DFT results

Within Boltzmann equation in r²SCAN+rVV10, ZnCd$_2$Hg$_2$Te$_5$ (No. 5) (temperature: 300) is found to have an isotropic average of the lattice thermal conductivity tensor at 300 K (Boltzmann transport, r2SCAN meta-GGA) of 0.88 W/m-K, a smallest eigenvalue of the κ$_L$ tensor at 300 K (r2SCAN-BTE) of 0.83 W/m-K, a ratio of largest to smallest principal lattice thermal conductivity at 300 K from the phonon Boltzmann equation at the r²SCAN level of 1.10, an average phonon broadening relative to mode frequency at 300 K from the BTE with the r2SCAN functional of 4.86 % and a wave-like tunneling fraction of the lattice thermal conductivity at 300 K from the Boltzmann transport equation with r2SCAN of 11.21 %.

Within Boltzmann equation in r²SCAN, Bi$_4$Al$_2$Ba$_3$ (No. 15) (temperature: 300) is found to have an isotropic average of the lattice thermal conductivity tensor at 300 K (Boltzmann transport, r2SCAN meta-GGA) of 0.64 W/m-K, a smallest eigenvalue of the κ$_L$ tensor at 300 K (r2SCAN-BTE) of 0.50 W/m-K, a ratio of largest to smallest principal lattice thermal conductivity at 300 K from the phonon Boltzmann equation at the r²SCAN level of 1.66, an average phonon broadening relative to mode frequency at 300 K from the BTE with the r2SCAN functional of 2.61 % and a wave-like tunneling fraction of the lattice thermal conductivity at 300 K from the Boltzmann transport equation with r2SCAN of 19.51 %.